Simulation summary

Q: What does r2SCAN+U, scaled to measurement give for calcium-ferrite-type CaGa2O4?
A: The r2SCAN+U-derived photon energy of Mn(II) emission is 2.23 eV.

Q: What does r2SCAN+U, scaled to measurement give for strontium hexafluorotitanate (space group P4_2/mcm) (ion: Mn2+, site: Sr)?
A: The r2SCAN+U-derived photon energy of Mn(II) emission is 2.54 eV.